C18H26F12HgN2P2S2 [P-1]
functional: r²SCAN+rVV10
mean Bader charge on fluorine atoms: -0.83 e